When CrBeLa3S7 (space group P63) is calculated with r²SCAN, the average chromium spin moment with its induced spin polarisation included is 2.87 Bohr magnetons.

We ran r2SCAN + spin-orbit coupling on SnGeS2 (space group Pmc21) (remark: The undoped crystal's own electrons and holes change the coefficient by 10 μV/K or more up to 10¹⁸ per cm³ at 900 K, and the second set's often at heavier doping and lower temperature too. Those values hang on the gap, and on giving electrons and holes the same relaxation time. r2SCAN usually makes a gap too narrow. HSE06 gives these bands a gap of 1.28 eV) and found that its number density of carriers of each sign without doping at 600 K is 1.7e+15 cm^-3 and its number density of carriers of each sign without doping at 900 K is 1.3e+17 cm^-3.

When Ba2FeO3F (space group P4/nmm) is calculated with r2SCAN+U, the average Bader volume per Ba atom is 23.1 Å³, the average Bader volume per Fe atom is 8.3 Å³, the average Bader volume per O atom is 13.5 Å³ and the average Bader volume per F atom is 16.2 Å³.

We ran r2SCAN+rVV10 on C6H16Cl2P2Sn (space group P-1) and found that its number of electrons in occupied 5s states per Sn atom is 1.8, its band center ε_5s − E_VBM of occupied Sn states is -4.40 eV, its number of electrons in occupied 5p states per Sn atom is 1.8, its number of electrons in occupied 2p states per C atom is 3.5, its number of electrons in occupied 3p states per P atom is 2.9 and its number of electrons in occupied 1s states per H atom is 0.6.

When Hf2S(0001) (P63/mmc) on top of Nb2O5(100) (C2/c) is calculated with r2SCAN+rVV10 (remark: this method failed a lab check: work of separation), the work of interfacial separation is 4.90 J/m^2.

When ErSi2 (space group Cmcm) is calculated with r²SCAN, the optical reflectivity R at 450 nm is 45 %, the optical reflectivity R at 550 nm is 45 %, the optical reflectivity R at 633 nm is 49 % and the optical reflectivity R at 650 nm is 49 %.

We ran r2SCAN shifted to the HSE06 gap on SrB4S7 (space group Pmn21) and found that its refractive index n_a at 589 nm is 2.53, its n (E ∥ b, λ = 589 nm) is 2.49 and its n (E ∥ c, λ = 589 nm) is 2.53.

When ZrSc2As (space group Cmcm) is calculated with r²SCAN, the net magnetization is 0.0 μ_B/atom.

When Mo3IrPtAl3 (space group P3) (P3 order with 58% unlike pairs) is calculated with HSE03 (remark: doubtful: it includes the strain energy of another functional's geometry), the energy difference ΔE with respect to the R3 ordered configuration is -7.534 meV atom⁻¹.

When a V_Te center in AlInTe3 (space group Cc) (Wyckoff site 4a, x = 0.39, y = 0.43, z = 0.65) is calculated with HSE (remark: further charges may be stable), the (+2/0) charge transition level above the VBM is 0.03 eV, the (+2/0) charge transition level below the CBM is 1.57 eV, the acceptor ionization energy (0/-1) is 1.49 eV, the (0/-1) charge transition level below the CBM is 0.12 eV, the (-1/-2) charge transition level above the VBM is 1.59 eV and the (-1/-2) charge transition level below the CBM is 0.01 eV.

When Zr3Au4Zn2 (space group C2/m) is calculated with r²SCAN, the elastic constant C44 is 46.6 GPa, the elastic constant C55 is 65.4 GPa, the elastic constant C66 is 61.5 GPa, the elastic constant C15 is -30.4 GPa, the elastic constant C25 is -12.0 GPa and the elastic constant C35 is -8.6 GPa.

When Be6BN4 (space group R3m) is calculated with r²SCAN, the cell volume per atom is 7 A^3/atom.

We ran r²SCAN on RaZnAsF (space group P4/nmm) and found that its highest phonon frequency ω_max is 339 cm⁻¹, its ω_LO,max at Γ is 339 cm⁻¹, its average phonon frequency is 139 cm⁻¹, its equivalent Debye temperature for the first phonon frequency moment is 267 K, its max. phononic bandgap width is 8 cm⁻¹ and its zero-point vibrational energy is 25.9 meV atom⁻¹.

We ran HSE on YbCaCs2As2 (space group P-4m2) and found that its theoretical E_gap is 1.6 eV.

When the (010) surface of SnO (space group P212121) (5.4 Å film) is calculated with r²SCAN, the specific surface energy is 0.3 J/m^2.

When the Ge_Al–Ge_Al complex in AlN is calculated with r²SCAN (remark: the host may rearrange around Ge_Al–Ge_Al(-2)), the metastable (-1/-2) charge transition level above the VBM is 4.24 eV.

When Cu2Pt4Co (space group Cmmm) is calculated with r²SCAN, the local magnetic moment on Co is 2.28 Bohr magnetons.

We ran r²SCAN on BaN6 (space group P21/m) and found that its high-frequency relative permittivity is 2.93, its ε_ion is 4.00, its index of refraction (n) is 1.71, its linear birefringence is 0.311, its normal-incidence reflectivity from ε_∞ is 0.069 and its electronic polarizability volume is 10.6 Å³ per formula unit.

When diffusion of the F_O-V_O complex in ZnO (+1 charge state) is calculated with r²SCAN, the migration energy barrier E_m parallel to the (0 0 1) plane is 2.32 eV, the highest solute-jump saddle-point energy E_sp is 2.30 eV and the upper bound to the energy barrier for migration in three dimensions is 2.73 eV.

We ran r²SCAN on AlCo2Sc (space group Fm-3m) (lattice fixed to that of ScCo2Sn) and found that its lowest zone-center optical phonon frequency (negative if imaginary) is 171.1 cm⁻¹.

When Al2BaS4 (space group I422) is calculated with GGA-PBEsol, the lowest zone-center optical phonon frequency (negative if imaginary) is 45.62 cm⁻¹, the relative permittivity ε_r (electronic contribution, averaged over directions) is 4.657, the α_V/3 (300 K) is 13.12 ×10⁻⁶ K⁻¹, the basal-plane linear expansion coefficient α_⊥ at 300 K is 16.82 ×10⁻⁶ K⁻¹, the linear expansion coefficient α_∥c at 300 K is 5.705 ×10⁻⁶ K⁻¹ and the macroscopic Grüneisen parameter at 300 K is 0.950.

When V2Bi5O12 (space group C2) is calculated with r2SCAN+U, the net magnetization is 0.0 μ_B/atom.

When In0.0625Al0.75Ga0.1875N/Al0.3125Ga0.6875N on GaN(0001) is calculated with HSE06 + spin-orbit coupling (remark: this method failed a lab check: barrier for holes), the VBM of In0.0625Al0.75Ga0.1875N relative to Al0.3125Ga0.6875N is -0.209 eV.

We ran r²SCAN on Al12Mg17 (space group I-43m) and found that its SC transition temperature (mu star = 0.10) is 0.00 K and its SC transition temperature (mu star = 0.16) is 0.00 K.